| crystal | space group | system | method | remark | result | measured |
|---|---|---|---|---|---|---|
| rhombohedral Cu3Ca2Sb | R-3m | - | MACE-MPA-0 (machine-learned potential) | doubtful: it relaxed to a cell whose proportions differ from the given one's by over 8% | lowest ω_opt(Γ) (< 0 if imaginary) 76.41 1/cm | - |
| monoclinic IrYO4 | P2_1/c | - | DFT (r2SCAN) | - | average Bader volume of Y 12.3 Å³; average Bader volume of Ir 11.5 Å³; average Bader volume of O 12.2 Å³ | - |
| cubic YAgCs2F6 | Fm-3m | - | DFT (r2SCAN) | - | ΔE_hull 3 meV/atom; atomisation energy per atom 4.58 eV atom⁻¹; mass per unit volume 4.88 g/cc | - |
| tetragonal La5GeBi4 | I4/m | - | r2SCAN+rVV10 | - | absorptive part of the interband relative permittivity at 0.5 eV 16; absorptive part of the interband relative permittivity at 0.75 eV 14; absorptive part of the interband relative permittivity at 1 eV 12; absorptive part of the interband relative permittivity at 1.25 eV 11; absorptive part of the interband relative permittivity at 1.5 eV 9.1; absorptive part of the interband relative permittivity at 2 eV 8.7 | - |
| cubic InPtCoZr | F-43m | - | DFT (r2SCAN) | - | n(In 5s) per atom summed over filled states 1.2; occupied In 5s band center relative to the Fermi level -6.93 eV; n(In 5p) per atom summed over filled states 2.6; occupied In 5p band center relative to the Fermi level -3.55 eV | - |
| orthorhombic Pt2PdLa2 | Immm | - | DFT (r2SCAN) | metallic, and in good metals electrons carry most of the heat | K/G 3.65; compressional wave velocity 3.48 km/s; shear-wave speed cs 1.56 km/s; Debye sound velocity vD 1.76 km/s; TD 184 K; κph,min 0.45 W m-1 K-1 | - |
| Na2CdUCl8 | P2/m | - | r2SCAN+U | - | effective valence band density of states (300 K) 9.8e+20 cm⁻³; E(VB) − E(VB−1) in the spin channel of the valence-band maximum 0.00 eV; absolute energy difference between the majority- and minority-spin VBMs 0.87 eV | - |
| tetragonal NbLaO4 | I4_1/a | - | DFT (r2SCAN) | - | magnitude of the Nb quadrupole coupling constant 53.4 MHz; highest pure quadrupole resonance frequency of niobium 8.90 MHz; Vzz at the O nucleus 1.43 ×10²¹ V/m²; (Vxx − Vyy)/Vzz at the O site 0.30; magnitude of the O quadrupole coupling constant 0.885 MHz; highest pure quadrupole resonance frequency of oxygen 0.261 MHz | - |
| cubic DyBa2SbO6 | Fm-3m | Zr_Dy center, under the most favorable growth conditions for the defect | r2SCAN with HSE06 band edges | - | formation energy at the VBM for charge state +1 -3.11 eV; formation energy at the VBM for charge state -1 6.07 eV | - |
| trigonal Ag2CuPd3 | P-3m1 | - | DFT (r2SCAN) | - | DOS at EF 0.46 per eV per atom | - |
| hexagonal N | P6_3/mmc | external pressure of 0.5 GPa | HSE06+BSE | - | binding energy of the lowest zero-momentum exciton 5.785 eV; energy of the first bright exciton 7.379 eV; photon energy at which the absorption coefficient reaches 10 μm⁻¹ 7.232 eV; reflectivity at 589 nm 2.954 %; refractive index at 589 nm 1.415 | N2 (solid) at ambient pressure: refractive index = 1.22 (at 488 nm, 60 K) |
| Ag2Ti2P2S11 | Pnma | (101) surface, ending in 2 S over AgS | r2SCAN+rVV10 | - | occupied surface-state energy referenced to the valence band top 0.24 eV; isotropic part of the surface stress tensor (positive for tension) 0.1 N/m | - |
| pašavaite (Pb2Pd3Te2) | - | B_i^{×} center, supercell size: 28 atoms, reference: pure elements | DFT-PBEsol | - | energy of formation 1.89 eV | - |
| monoclinic Pd4Ni3Fe | C2/m | - | DFT (r2SCAN) | - | DOS at EF 0.91 per eV per atom | - |
| Sc7NbB24O48 | P1 | - | DFT (r2SCAN) | - | V/N 11.3 A^3/atom | - |
| monoclinic ordered Mg0.125Zn0.875O | Cm | H_i center | DD-RSH-CAM | - | charge-state transition level (+/0) referenced to the VBM 4.33 eV; charge-state transition level (+/0) under the CBM 0.04 eV | - |